Simulation summary

crystal	symmetry	system	method	remark	result	experiment
Li4HoTm3S8	#166	-	r2SCAN	-	DOS effective mass md* of the conduction band 1.1 m_0; Nc at 300 K 2.8e+19 per cm³; spacing of the two lowest CBs 0.00 eV; effective hole mass 0.95 m_0; density of states effective mass of holes 2.8 m_0; effective density of states at the valence band edge at 300 K 1.2e+20 per cm³	-
PtS	#84	+1.5% biaxial strain in the (001) plane, other dimensions held	HSE06	-	frequency of the lowest Γ-point optical mode (negative values denote imaginary frequencies) 83.82 1/cm	-
GaBP2	P3m1	neutral Ga vacancy (site 2 of 2), 32-atom cell	LDA	doubtful: the moment doesn't fit the electron count, so bands are partly filled on this k-mesh	total spin moment ms of the cell 0.672 μB; largest local spin magnetic moment μ_spin 0.052 μB	-
K2MnBr4	P21/m	-	r²SCAN+U+rVV10	-	mean Bader atomic volume of potassium 22.2 Å³; mean Bader atomic volume of manganese 14.6 Å³; mean Bader atomic volume of bromine 43.2 Å³	-
Y2PtCu3Ga4	#115	-	r2SCAN	-	electronic density of states at the Fermi level N(EF) 0.46 per eV per atom	-
SrAg2Si2	#139	-	r2SCAN	-	crystallographic density Dx 5.91 g/cm^3; energy above the lowest-energy combination of other phases 9 meV per atom; crystal binding energy relative to isolated atoms 3.68 eV atom⁻¹; N(EF) 0.28 per eV per atom	density = 5.94 g/cm³ (ThCr2Si2 type, X-ray density, X-ray diffraction)
Hg4Se3Te	#160	-	PET-MAD-S 1.6 (machine-learned potential)	-	elastic stiffness coefficient c44 11.11 GPa; ν (Hill average) 0.366; aggregate compressional wave velocity VP 2.794 km/s; polycrystalline shear wave velocity 1.284 km/s; Debye temperature derived from elastic moduli 136.8 K	-
Ba4SnS5	#79	-	r²SCAN+rVV10	has imaginary modes	most imaginary phonon frequency -23 1/cm; high-frequency edge of the phonon DOS 285 1/cm; highest LO phonon frequency at Γ 285 1/cm	-
C20H28Cd3N2O20	#2	-	r²SCAN+rVV10	-	C11 34.7 GPa; C12 31.1 GPa; C13 23.0 GPa; C22 92.5 GPa; C23 43.8 GPa; C33 76.1 GPa	-
K4Ru2OBr10	I4/mmm	-	r²SCAN+rVV10	-	magnitude of the O quadrupole coupling constant 0.953 MHz; highest NQR transition frequency for O 0.286 MHz	-
ScRuIn3	#221	-	r2SCAN	-	NN Ru–In separation 2.81 Å; NN Sc–In separation 3.00 Å; distance between nearest indium atoms 3.01 Å	-
β-PtO2	-	-	SevenNet-l3i5 (machine-learned potential)	-	formation energy from the elements -0.5 eV atom⁻¹	PtO2 (phase not stated): formation enthalpy = -133.3 kJ/mol